Calculated properties

When orthorhombic HfMoO<sub>5</sub> (No. 38) (P = 2 GPa) is calculated with PBEsol, the V/N is 13.7 Å³/atom.
When cubic Mg<sub>2</sub>SiS<sub>4</sub> (No. 227) is calculated with r2SCAN, the V/N is 18.8 Å³/atom.